Ta3V2Ir5Ge5 (I-4m2) | DFT (r2SCAN) | magnetic moment per atom: 0.00 μ_B/atom
PbPaCl6 (C2/m) | r2SCAN+rVV10 | magnetic moment per atom: 0.12 μ_B/atom
honeycomb IrLi2O3 | DFT (PBEsol) (remark: in its own antiferromagnetic order) | magnetic moment per atom: 0.00 μ_B/atom
Sc3RuC3 (Cmcm) | DFT (r2SCAN) | magnetic moment per atom: 0.05 μ_B/atom
Co5Ni6Ir (Immm) | DFT (r2SCAN) | magnetic moment per atom: 1.23 μ_B/atom
VPrGe3 (P63/mmc) | DFT (r2SCAN) (remark: 4f moments left out) | magnetic moment per atom: 0.00 μ_B/atom
Pd3TiLa2As4 (P-4m2) | DFT (r2SCAN) | magnetic moment per atom: 0.12 μ_B/atom
CoRu2Sc (P4/mmm) | DFT (r2SCAN) | magnetic moment per atom: 0.54 μ_B/atom
C6H4CuN6O4 (C2/m) | r2SCAN+rVV10 | magnetic moment per atom: 0.00 μ_B/atom
Pd2V2GeSi (Pmc21) | r2SCAN+D3(BJ)-ATM | magnetic moment per atom: 0.48 μ_B/atom
Ba2LaCo2TaO8 (P2/m) | r2SCAN+U | magnetic moment per atom: 0.00 μ_B/atom
MnAgS2 (R3m) | SCAN (remark: doubtful: the result may owe much to the strain of another method's geometry) | magnetic moment per atom: 0.51 μ_B/atom
VFeCoRu (Pmmm) | DFT (r2SCAN) | magnetic moment per atom: 1.39 μ_B/atom
Ca3Ba2Sb3 (P63/mcm) | r2SCAN+rVV10 | magnetic moment per atom: 0.00 μ_B/atom
rhombohedral FeBiO3 | DFT-LDA (remark: in its own antiferromagnetic order) | magnetic moment per atom: 0.00 μ_B/atom [expt.: FeBiO3 (perovskite): saturation moment per atom = 0.01 μB (in a saturating field, 5 K, weak ferromagnetism of canted antiferromagnet, epitaxial film, SQUID magnetometry)]
Ni5Sc (P6/mmm) | DFT (r2SCAN) | magnetic moment per atom: 0.32 μ_B/atom
RhMnSe2 (Pmm2) | r2SCAN+rVV10 | magnetic moment per atom: 0.00 μ_B/atom
IrF5 (C2/c) | r2SCAN+rVV10 | magnetic moment per atom: 0.00 μ_B/atom
Mn4Sr2Si3Ge (Amm2), at 8 GPa | DFT (r2SCAN) (remark: doubtful: the cells may be in different spin or electronic states, so their differences needn't come from the stated change) | magnetic moment per atom: 0.92 μ_B/atom
W4Ga (Cmme) | DFT (r2SCAN) | magnetic moment per atom: 0.00 μ_B/atom
CrTeS4 (P2/m) | r2SCAN+rVV10 | magnetic moment per atom: 0.00 μ_B/atom
ZnCr4GeN2 (P-6m2) | DFT (r2SCAN) | magnetic moment per atom: 0.00 μ_B/atom
NiSr2O3Cl (P4/nmm), (100) slab, 3.8 Å film | r2SCAN+rVV10 | magnetic moment per atom: 0.15 μ_B/atom
Cr2Rh3Zn (P4/mmm), (110) surface, 8.5 Å film | hybrid DFT (HSE06) | magnetic moment per atom: 1.08 μ_B/atom